DFT results

| compound | space group | case | method | remark | result |
|---|---|---|---|---|---|
| AuSbSe | Cm | 300 K | r²SCAN+rVV10 | - | median speed (heat carriers along the best direction) 1.4 km/s; median lifetime (heat carriers along the best direction) 17 ps |
| 1L-ZnPS3/1L-MoSeTe | - | - | r²SCAN+rVV10 with HSE06 band edges | this method failed a lab check: barrier for holes | hole barrier from the lower sheet into the upper 1.82 eV |
| orthorhombic tin(II) fluoride | - | valence-band holes | r²SCAN with spin–orbit coupling | - | Seebeck coefficient at 300 K (doping 1e+18 per cm³) 546 μV/K; Seebeck coefficient at 300 K (doping 1e+19 per cm³) 349 μV/K; Seebeck coefficient at 300 K (doping 1e+20 per cm³) 165 μV/K; Seebeck coefficient at 300 K (doping 1e+21 per cm³) 51 μV/K |
| CH2CoO3 | R-3 | - | r²SCAN+U+rVV10 | without LO-TO splitting | highest zone-center phonon frequency 3633 cm⁻¹ |
| FrPuSbO6 | Imma | - | r²SCAN+U | - | formation energy -2.16 eV per atom |
| SrPd2Al | Pmmn | - | DFT (r2SCAN) | - | lattice constant a 4.283 Å; lattice constant b 6.941 Å; lattice constant c 5.965 Å; density 6.132 g/cm³; mean distance to the nearest neighbour 2.720 Å; mean distance from Sr to its 14 nearest neighbours 3.464 Å |
| Na2AuSb | Cmcm | conduction-band electrons | r²SCAN with spin–orbit coupling | The undoped crystal's own electrons and holes change the coefficient by 10 μV/K or more up to 10¹⁸ per cm³ at 600 K and up to 10¹⁹ at 900 K, and the second set's often at heavier doping and lower temperature too. Those values hang on the gap, and on giving electrons and holes the same relaxation time. r2SCAN usually makes a gap too narrow. HSE06 gives these bands a gap of 0.53 eV | highest power factor over relaxation time (300 K) 6.7 ×10¹⁰ W/(m K² s); highest power factor over relaxation time (600 K) 23 ×10¹⁰ W/(m K² s); highest power factor over relaxation time (900 K) 44 ×10¹⁰ W/(m K² s) |
| Ba3MgAu3 | C2/m | - | DFT (r2SCAN) | - | formation energy -0.68 eV per atom |